Calculated properties

BaLa2TiO6 in R3 by DFT-r2SCAN → ΔEf -3.38 eV/atom
Zr4Mo2C3P3 in C2/c by DFT-r2SCAN → free-carrier plasma frequency 2.53 eV, rms Fermi velocity ⟨v_F²⟩^(1/2) 3.55 ×10⁵ m/s, ρ·λ 28.6 ×10⁻¹⁶ Ω m², minimum plasma energy ħω_p 2.38 eV, largest principal value of ωp 2.69 eV, resistivity–mean free path product along the best axis 25.0 ×10⁻¹⁶ Ω m²
CuSnO3 in Pnma by SevenNet-l3i5 (machine-learned potential) → lowest ω_opt(Γ) (< 0 if imaginary) -149.4 cm-1
Sn2BiAs in R-3m by r²SCAN+rVV10 → ΔEf 0.03 eV/atom